DFT results

Formula & Symmetry & Theory & Result \\
\hline
Ba3AuIn2 intermetallic & C2/c, No. 15 & r2SCAN & electron occupation of the 5p subshell per barium atom 6.0; occupied Ba 5p band center relative to the Fermi level -14.33 eV; electron occupation of the 5d subshell per gold atom 9.8; occupied Au 5d band center relative to the Fermi level -4.49 eV; electron occupation of the 5s subshell per indium atom 1.5; occupied In 5s band center relative to the Fermi level -5.23 eV \\
Rb3LiS2 & Ibam & r2SCAN+rVV10 & convex hull distance ΔE_hull 69 meV per atom; atomization energy per atom 2.96 eV atom⁻¹; theoretical density 3.02 g/cc \\